With r²SCAN, we obtain for MgAlCrS4 [Imma, No. 74] a size of the Al NMR quadrupolar coupling C_Q of 1.12 MHz, a highest Al NQR frequency of 0.336 MHz, a zz component of the Cr electric-field-gradient tensor in its principal axis system of -0.76 ×10²¹ V/m², a η_Q(Cr) of 0.40, a size of the Cr NMR quadrupolar coupling C_Q of 2.77 MHz and a highest Cr NQR frequency of 1.42 MHz.

Calculations on In6SbPTe4 [C2/m, No. 12] with r²SCAN yield a formation energy from the elements of -0.30 eV per atom.

With r²SCAN, we obtain for Rb4CaF6 [R-3c] a cell volume per atom of 20.3 Å^3/atom.

With GGA-PBEsol, we obtain for InGa2BSb4 [R3m] a bulk modulus B_0 of 55 GPa.